{"compound": "Na2(IO3)(OH)", "space_group": "Pmn21", "method": "r2SCAN meta-GGA", "H 1s electron count per atom (filled states)": 0.3, "VBM-referenced center of mass of the occupied H 1s partial DOS [eV]": -4.27, "I 5p electron count per atom (filled states)": 2.3, "VBM-referenced center of mass of the occupied I 5p partial DOS [eV]": -5.05, "O 2p electron count per atom (filled states)": 5.0, "VBM-referenced center of mass of the occupied O 2p partial DOS [eV]": -2.11}
{"compound": "Cu2O", "space_group": "P21/m", "method": "HSE06 + spin-orbit coupling", "equilibrium electron-hole pair density of the undoped crystal at 300 K [cm⁻³]": 4.5e+15, "equilibrium electron-hole pair density of the undoped crystal at 600 K [cm⁻³]": 4.3e+17, "equilibrium electron-hole pair density of the undoped crystal at 900 K [cm⁻³]": 2.6e+18}
{"compound": "orthorhombic cesium chlorochromate", "space_group": "Pnma", "method": "r2SCAN meta-GGA", "nearest-neighbour Cr–O distance [Å]": 1.60, "nearest-neighbour Cr–Cl distance [Å]": 2.18, "nearest-neighbour Cs–O distance [Å]": 3.22}
{"compound": "rhombohedral Ca2Pt3O8", "space_group": "R-3m", "system": "temp. 600 K", "method": "r2SCAN meta-GGA", "median mean free path Λ of thermal energy carriers [nm]": 47, "median phonon group velocity (heat-carrying modes) [km s⁻¹]": 2.8, "median phonon lifetime (heat-carrying modes) [ps]": 15}
{"compound": "MgZr2Mn", "space_group": "P4/mmm", "method": "r2SCAN meta-GGA", "hyperbolic bandwidth [eV]": 0.00, "avg. Im ε_inter for λ from 800 to 2500 nm": 29}
{"compound": "BaPd(SeO3)2", "space_group": "C2/c", "system": "electrons", "method": "HSE06 + spin-orbit coupling", "maximum S²σ/τ at 300 K [×10¹⁰ W/(m K² s)]": 18, "maximum S²σ/τ at 600 K [×10¹⁰ W/(m K² s)]": 26, "maximum S²σ/τ at 900 K [×10¹⁰ W/(m K² s)]": 29}
{"compound": "K3AgF6", "space_group": "P21/c", "method": "r2SCAN meta-GGA", "nearest-neighbour Ag–F distance [Å]": 2.08, "nearest-neighbour K–F distance [Å]": 2.54}
{"compound": "orthorhombic Mn5Co", "space_group": "Cmmm", "system": "(001) surface, outermost layer 3 Mn, subsurface Mn2Co and, on the other side, outermost layer Mn2Co, subsurface 3 Mn", "method": "r2SCAN meta-GGA", "surface energy γ̄ (mean of top and bottom surfaces) [J m⁻²]": 1.80, "average tensile surface stress (τ11 + τ22)/2 [N/m]": 0.8}
{"compound": "hexagonal Bi2Ge3O9", "space_group": "P6_3/m", "system": "Al_Ge", "method": "r2SCAN with HSE06 band edges", "remark": "further charges may be stable", "zero-phonon line (ZPL) for electron capture at q = 0 [eV]": 3.58, "relaxation energy for electron capture in charge state 0 [eV]": 1.22, "avg. phonon energy (e⁻ capture at q = 0) [meV]": 48, "classical ΔEb for nonradiative electron capture at charge 0 [eV]": 1.14, "PL band maximum ħω_max for radiative capture of a CBM electron in charge state 0 [eV]": 2.36, "FWHM at 300 K of the luminescence from electron capture by a centre of charge 0 [eV]": 0.67}
{"compound": "LaAlO3", "space_group": "Cmcm", "method": "r2SCAN meta-GGA", "phonon cutoff frequency [cm-1]": 909, "⟨ωph⟩ [cm-1]": 384, "first-moment Debye temperature [K]": 737, "largest phonon band gap [cm-1]": 45, "zero-point vibrational energy (ZPVE) [meV/atom]": 71.4, "cV(298 K) [kJ/(kg K)]": 0.431}
{"compound": "Hf2TiNi4Si4", "space_group": "Immm", "method": "r2SCAN meta-GGA", "CIE 1976 lightness": 76, "CIE a*": 0.00, "color parameter b*": 6, "CIE 1976 a,b chroma": 6}
{"compound": "Ca2Pt2InGa3", "space_group": "Cm", "method": "r2SCAN meta-GGA", "DOS at EF with SOC [per eV per atom]": 0.39}
{"compound": "orthorhombic YNiSn", "space_group": "Pnma", "system": "(100) surface, spin polarization neglected", "method": "r2SCAN meta-GGA", "work function [eV]": 2.61}
{"compound": "Y4C7", "space_group": "P21/c", "system": "P on C's site, site 2a at 0 0 0, in the growth that favours it most", "method": "r2SCAN with HSE06 band edges", "remark": "Its formation energy is below zero at every Fermi level, so either the crystal takes up this defect in bulk, or a competing phase that would limit it isn't listed", "formation energy at the VBM for charge state +1 [eV]": -0.47, "formation energy at the VBM for charge state 0 [eV]": -0.17}
{"compound": "tetragonal LaY6Sc", "space_group": "P4/mmm", "method": "r2SCAN meta-GGA", "density of states at the Fermi level [per eV per atom]": 1.09}
{"compound": "trigonal Tl4As2O7", "space_group": "P-3m1", "method": "r2SCAN meta-GGA", "me* [m0]": 0.46}
{"compound": "monoclinic Cu3In2GaSe6", "space_group": "C2", "method": "r2SCAN meta-GGA", "stiffness coefficient c44 [GPa]": 36.3, "stiffness coefficient c55 [GPa]": 15.7, "stiffness coefficient c66 [GPa]": 36.2, "stiffness coefficient c15 [GPa]": -0.3, "stiffness coefficient c25 [GPa]": 0.0, "stiffness coefficient c35 [GPa]": 0.3}
{"compound": "orthorhombic Li3SbSe4", "space_group": "Pmn2_1", "system": "Ag_i", "method": "r2SCAN+rVV10", "remark": "may include the filling of a band", "binding energy of an extra silver atom to the host lattice [eV]": -0.88}
{"compound": "orthorhombic Y4GeO8", "space_group": "Pnma", "system": "temp. 300 K", "method": "r2SCAN meta-GGA", "median mean free path Λ of thermal energy carriers [nm]": 17, "median phonon group velocity (heat-carrying modes) [km s⁻¹]": 2.7, "median phonon lifetime (heat-carrying modes) [ps]": 5.7}
{"compound": "Ta2Fe3Ge", "space_group": "P63/mmc", "method": "r2SCAN meta-GGA", "N_5d(EF) of Ta in states/(eV·Ta atom)": 1.18, "N_3d(EF) of Fe in states/(eV·Fe atom)": 0.82, "N_4s(EF) of Ge in states/(eV·Ge atom)": 0.013, "N_4p(EF) of Ge in states/(eV·Ge atom)": 0.14}
{"compound": "monoclinic Li2Ac3Tl4", "space_group": "C2/m", "method": "r2SCAN meta-GGA", "formation energy from the elements [eV atom⁻¹]": -0.43}
{"compound": "cubic MgTiZn2", "space_group": "Fm-3m", "method": "HSE06 hybrid DFT", "remark": "doubtful: it includes the strain energy of another functional's geometry", "formation energy from the elements [eV atom⁻¹]": -0.05}
{"compound": "Ba2CaSr3F6", "space_group": "C2/m", "method": "PET-MAD-S 1.6 (machine-learned potential)", "isotropic aggregate VS [km s⁻¹]": 2.321, "θD^el [K]": 260.3}
{"compound": "orthorhombic AgSn", "space_group": "Cmmm", "method": "GGA-PBEsol", "average volume per atom [A^3/atom]": 23.2}
{"compound": "monoclinic niobium diarsenide", "space_group": "C2/m", "system": "+1.5% (001) biaxial strain, out-of-plane dimension fixed", "method": "GGA-PBEsol", "total energy per atom referenced to zero strain [meV/atom]": 8.324, "average in-plane stress (tensile positive) [GPa]": 4.840}
{"compound": "triclinic iron(II) pyrophosphate", "space_group": "P-1", "system": "(001) surface, outermost layer 2 O, subsurface Fe", "method": "r2SCAN+U", "E_surf [J m⁻²]": 0.44}
{"compound": "LaNiPdGe2", "space_group": "P4/nmm", "method": "r2SCAN meta-GGA", "CIE 1976 lightness": 75, "CIE a*": -3, "color parameter b*": 10, "CIE 1976 a,b chroma": 10}
{"compound": "tetragonal Ba3Sn2", "space_group": "P4_32_12", "system": "p-type carriers", "method": "r2SCAN + spin-orbit coupling", "remark": "The undoped crystal's own electrons and holes change the coefficient by 10 μV/K or more up to 10¹⁹ per cm³ at 600 K and up to 10²⁰ at 900 K, and the second set's often at heavier doping and lower temperature too. Those values, of which some even have their sign reversed, hang on the gap, and on giving electrons and holes the same relaxation time. r2SCAN usually makes a gap too narrow. HSE06 gives these bands a gap of 0.71 eV", "absolute Seebeck coefficient S(T = 300 K) at doping level N = 1e+18 cm⁻³ [μV/K]": 660, "absolute Seebeck coefficient S(T = 300 K) at doping level N = 1e+19 cm⁻³ [μV/K]": 462, "absolute Seebeck coefficient S(T = 300 K) at doping level N = 1e+20 cm⁻³ [μV/K]": 266, "absolute Seebeck coefficient S(T = 300 K) at doping level N = 1e+21 cm⁻³ [μV/K]": 82}
{"compound": "monoclinic LiTlHPO3", "space_group": "C2", "method": "r2SCAN+rVV10", "stiffness coefficient c44 [GPa]": 13.3, "stiffness coefficient c55 [GPa]": 8.3, "stiffness coefficient c66 [GPa]": 10.6, "stiffness coefficient c15 [GPa]": -1.9, "stiffness coefficient c25 [GPa]": -3.6, "stiffness coefficient c35 [GPa]": -6.3}
{"compound": "monoclinic YK2BiSeS3", "space_group": "Pm", "method": "GGA-PBEsol", "B0 [GPa]": 42}
{"compound": "monoclinic Ni2RuIr", "space_group": "Cm", "method": "r2SCAN meta-GGA", "N_3d(EF) of Ni in states/(eV·Ni atom)": 0.90, "N_4d(EF) of Ru in states/(eV·Ru atom)": 1.04, "N_5d(EF) of Ir in states/(eV·Ir atom)": 0.74}
{"compound": "tetragonal YCo2Sb2", "space_group": "P4/nmm", "method": "r2SCAN meta-GGA", "average Y Bader charge [e]": 1.72, "average Co Bader charge [e]": -0.47, "average Sb Bader charge [e]": -0.39}